DFT results

Compound, Space group, Case, Theory, Result, lab value
rutile GeO₂, P4₂/mnm, -, PET-OMAD-S (machine-learned potential), lowest zone-centre optic mode frequency (negative when imaginary) 131.1 1/cm; mean linear thermal expansivity at 300 K 5.375 ppm/°C; linear thermal expansion coefficient perpendicular to the c axis at 300 K 6.991 ppm/°C; linear thermal expansivity along c at 300 K 2.144 ppm/°C; Grüneisen parameter at 300 K 1.163; Cp (300 K) 52.50 J/(mol K), "linear thermal expansion coefficient 4.51 10⁻⁶/K (tetragonal, 300 K, directional average), linear thermal expansion coefficient 7.01 10⁻⁶/K (tetragonal, in the basal plane, 300 K), linear thermal expansion coefficient 1.7 10⁻⁶/K (rutile, along c, 298 K), Grüneisen parameter 1.166 (rutile, 293 K, thermal, from Hill average bulk modulus, ultrasonic pulse), heat capacity 50.166 J/(mol K) (tetragonal, 298 K)"
ZrW₂, Fd-3m, -, DFT (PBEsol), lowest zone-centre optic mode frequency (negative when imaginary) 134.5 1/cm; mean linear thermal expansivity at 300 K 4.585 ppm/°C; Grüneisen parameter at 300 K 1.429; Cp (300 K) 72.48 J/(mol K); S at 298.15 K 100.74 J/(mol K), -
AuIn2, Fm-3m, at 3 GPa, DFT (PBEsol), lowest zone-centre optic mode frequency (negative when imaginary) 127.9 1/cm; mean linear thermal expansivity at 300 K 13.46 ppm/°C; Grüneisen parameter at 300 K 1.954; Cp (300 K) 75.48 J/(mol K); S at 298.15 K 134.46 J/(mol K), -
A15 Mo₃Si, -, -, PET-OMAD-S (machine-learned potential), lowest zone-centre optic mode frequency (negative when imaginary) 148.9 1/cm; mean linear thermal expansivity at 300 K 5.594 ppm/°C; Grüneisen parameter at 300 K 1.611; Cp (300 K) 89.96 J/(mol K); S at 298.15 K 98.16 J/(mol K), "linear thermal expansion coefficient 6.6 10⁻⁶/K (cubic, single crystal, 293 to 1073 K), heat capacity 22.23 cal/(mol K) (298 K), standard entropy 25.4 cal/(mol K) (298 K)"
HfRuPdSi₂, I-4m2, -, PET-OMAD-S (machine-learned potential), lowest zone-centre optic mode frequency (negative when imaginary) 93.63 1/cm; mean linear thermal expansivity at 300 K 8.875 ppm/°C; Grüneisen parameter at 300 K 2.077; Cp (300 K) 111.20 J/(mol K); S at 298.15 K 143.70 J/(mol K), -
chalcopyrite AgAlTe₂, -, -, PET-OMAD-S (machine-learned potential), lowest zone-centre optic mode frequency (negative when imaginary) 29.63 1/cm; mean linear thermal expansivity at 300 K 5.726 ppm/°C; Grüneisen parameter at 300 K 0.624; Cp (300 K) 94.72 J/(mol K); S at 298.15 K 167.44 J/(mol K), -
HfOS, P2₁3, -, DFT (PBEsol), lowest zone-centre optic mode frequency (negative when imaginary) 104.9 1/cm; mean linear thermal expansivity at 300 K 5.058 ppm/°C; Grüneisen parameter at 300 K 1.018; Cp (300 K) 62.16 J/(mol K); S at 298.15 K 69.36 J/(mol K), -
L12 LaTl₃, -, -, PET-OMAD-S (machine-learned potential), lowest zone-centre optic mode frequency (negative when imaginary) 55.32 1/cm; mean linear thermal expansivity at 300 K 24.70 ppm/°C; Grüneisen parameter at 300 K 2.382; Cp (300 K) 104.08 J/(mol K); S at 298.15 K 224.04 J/(mol K), -